First-principles data

PBEsol predicts that a Pb atom occupying an In lattice site ($\mathrm{Pb_{In}}$) (next to 1 In and 3 S) in In$_3$GaSeS$_3$ (space group Pm, #6) (1 in every 12 substituted) (remark: doubtful: it relaxed to a cell whose proportions differ from the given one's by over 8%) has a net spin magnetic moment per cell of 0.260 μB and a largest single-site spin moment (m$_{max}$) of 0.038 μB.
SOGGA gives a Ta atom occupying a Pu lattice site ($\mathrm{Ta_{Pu}}$) in SrPuO$_4$ (space group R-3m, #166) (doped with 25% tantalum) a net spin magnetic moment per cell of 4.999 μB and a largest single-site spin moment (m$_{max}$) of 2.217 μB.
r2SCAN predicts that a Pt atom occupying a Si lattice site ($\mathrm{Pt_{Si}}$) in α-cristobalite SiO$_2$ (1 in every 8 substituted) has a net spin magnetic moment per cell of 2 μB and a largest single-site spin moment (m$_{max}$) of 0.810 μB.
LDA gives a neutral missing O atom ($\mathrm{v_{O}}$) in Rb$_4$IrO$_4$ (space group C2/m, #12) (36 atoms per supercell) a net spin magnetic moment per cell of 8 μB and a largest single-site spin moment (m$_{max}$) of 1.451 μB.
r2SCAN predicts that Na substituting for Cd (site 2 of 3) in ScCd3InO6 (space group R3m) (1 in 12) (remark: doubtful: the moment doesn't fit the electron count, so bands are partly filled on this k-mesh) has a net spin magnetic moment per cell of 0.778 μB and a largest single-site spin moment (m$_{max}$) of 0.189 μB.
HSE06 gives a neutral missing Si atom ($\mathrm{v_{Si}}$) in SrCaSi (space group F-43m, #216) (24 atoms per supercell) a net spin magnetic moment per cell of 2 μB and a largest single-site spin moment (m$_{max}$) of 0.031 μB.
r2SCAN gives a Lu atom occupying a Pt lattice site ($\mathrm{Lu_{Pt}}$) in LT-TiPtGe (doped with 12.5% lutetium) a net spin magnetic moment per cell of 3 μB.
r²SCAN+rVV10 predicts that a Nb atom occupying a Hf lattice site ($\mathrm{Nb_{Hf}}$) in MnHfF$_6$ (space group R-3, #148) (1 in every 4 substituted) (remark: doubtful: it relaxed to a cell whose proportions differ from the given one's by over 8%) has a net spin magnetic moment per cell of 21 μB and a largest single-site spin moment (m$_{max}$) of 4.432 μB.